Computed values

According to GGA-PBEsol, Ni$_{11}$Si$_{5}$ (Pm$\bar{3}$m, No. 221) has a conventional cell volume (Z = 1) of 168.7 Å³.
At the GGA-PBEsol level, LaSO (Cmce, No. 64) shows a conventional cell volume of 452.3 Å³ and a number of formula units Z of 8.